{"compound": "SrMnZr7O16", "space_group": "P1", "method": "r2SCAN0", "conventional cell volume (25 atoms) [Å³]": 308.8}
{"compound": "Rb2Ag2TiSe4", "space_group": "C222", "method": "PET-MAD-S 1.6 (machine-learned potential)", "unit cell volume [Å³]": 522.9, "number of formula units Z": 2}
{"compound": "AlB2-type magnesium diboride", "space_group": "P6/mmm", "method": "DFT (PBE)", "unit-cell volume (Z = 1) [Å³]": 28.83, "volume per atom [Å³]": 9.609}
{"compound": "Hg2Cd5S6Cl2", "space_group": "Imm2", "method": "r2SCAN+rVV10", "unit cell volume (Z = 2) [Å³]": 780.3}
{"compound": "BST50", "space_group": "Fm-3m", "method": "DFT (PBE)", "unit cell volume (40 atoms) [Å³]": 507.9}
{"compound": "magnesium metagermanate", "space_group": "R32", "method": "PET-OMAD-S (machine-learned potential)", "unit cell volume (hexagonal axes, 30 atoms) [Å³]": 291.0, "volume per atom [Å³]": 9.700}
{"compound": "orthorhombic Ca3NAs", "method": "PET-MAD-S 1.6 (machine-learned potential)", "conventional cell volume [Å³]": 426.2, "number of formula units Z": 4}
{"compound": "indium nitride", "space_group": "P-6m2", "method": "DFT (PBEsol)", "cell volume [Å³]": 26.09, "number of atoms in the cell": 2, "volume per atom [Å³]": 13.04}
{"compound": "HfO3", "space_group": "Cmcm", "method": "DFT-LDA", "unit cell volume (16 atoms) [Å³]": 180.9}
{"compound": "potassium dicyanamide", "space_group": "P1", "method": "r2SCAN meta-GGA", "cell volume [Å³]": 241.0, "number of atoms in the cell": 18, "volume per atom [Å³]": 13.39}
{"compound": "PbAs2O6", "space_group": "P-31m", "method": "MACE-MPA-0 (machine-learned potential)", "cell volume V (9 atoms) [Å³]": 120.0, "volume per atom [Å³]": 13.33}
{"compound": "LiVO2", "space_group": "P63/mmc", "method": "r2SCAN meta-GGA", "conventional cell volume [Å³]": 64.57, "number of formula units Z": 2}
{"compound": "Fe5Pb", "space_group": "P4/mmm", "method": "MS1", "unit-cell volume [Å³]": 85.07, "number of atoms in the cell": 6}
{"compound": "MnFe3Pt", "space_group": "I4mm", "method": "DFT (PBEsol)", "volume of the conventional unit cell [Å³]": 122.0, "number of formula units Z": 2}
{"compound": "ZnHfN2", "space_group": "I41/amd", "method": "MS0", "cell volume (16 atoms) [Å³]": 180.9}
{"compound": "Y3Mg9Rh2", "space_group": "Immm", "method": "r2SCAN meta-GGA", "cell volume V (Z = 2) [Å³]": 632.0, "volume per atom [Å³]": 22.57}
{"compound": "BaCa4Au2", "space_group": "P21/m", "method": "r2SCAN meta-GGA", "cell volume (14 atoms) [Å³]": 474.2, "volume per atom [Å³]": 33.87}
{"compound": "AgAl", "space_group": "Pm-3m", "method": "PET-MAD-S 1.6 (machine-learned potential)", "unit-cell volume (Z = 1) [Å³]": 33.18}
{"compound": "MnFe5Pt2", "space_group": "Pmmm", "method": "DFT (PBEsol)", "cell volume [Å³]": 100.9, "number of atoms in the cell": 8}
{"compound": "Ti4WIr3", "space_group": "I4/mmm", "method": "r2SCAN meta-GGA", "conventional cell volume (Z = 2) [Å³]": 239.7}
{"compound": "AgSbF8", "space_group": "P-1", "method": "optB86b-vdW", "conventional cell volume (10 atoms) [Å³]": 142.2}
{"compound": "Sc3Nb2WC6", "space_group": "C2/m", "method": "r2SCAN meta-GGA", "volume of the conventional unit cell (Z = 2) [Å³]": 276.5, "volume per atom [Å³]": 11.52}
{"compound": "ScTiSnN", "space_group": "P-3m1", "method": "rev-vdW-DF2", "unit cell volume (8 atoms) [Å³]": 124.9}
{"compound": "Cs2InCl5", "space_group": "P4/mmm", "method": "vdW-DF2", "conventional cell volume [Å³]": 298.2, "number of atoms in the cell": 8}
{"compound": "SiGe", "space_group": "P63mc", "method": "PET-OMat-S (machine-learned potential)", "volume of the unit cell [Å³]": 263.4, "number of formula units Z": 6}
{"compound": "NaBa3US6", "space_group": "R-3c", "method": "r2SCAN+rVV10", "volume of the unit cell (hexagonal axes) [Å³]": 1838, "number of formula units Z": 6, "volume per atom [Å³]": 27.85}
{"compound": "lead-tin yellow type I (Pb2SnO4)", "space_group": "P42/mbc", "method": "CHGNet 0.3.0 (machine-learned potential)", "conventional cell volume (28 atoms) [Å³]": 515.5}
{"compound": "Al4NPAs2", "space_group": "R3m", "method": "r2SCAN meta-GGA", "unit cell volume (hexagonal axes) [Å³]": 454.7, "number of formula units Z": 3}
{"compound": "SnSiC2", "space_group": "P3m1", "method": "r2SCAN meta-GGA", "volume of the conventional unit cell [Å³]": 52.43, "number of formula units Z": 1}
{"compound": "tin monoxide", "space_group": "Pmn21", "method": "rev-vdW-DF2", "volume of the conventional unit cell (4 atoms) [Å³]": 76.14}
{"compound": "CsNa2Sb", "space_group": "Fm-3m", "method": "DFT (PBE)", "cell volume V (Z = 4) [Å³]": 539.2}
{"compound": "TiCu7", "space_group": "Fm-3m", "method": "r2SCAN meta-GGA", "unit cell volume (32 atoms) [Å³]": 390.7, "volume per atom [Å³]": 12.21}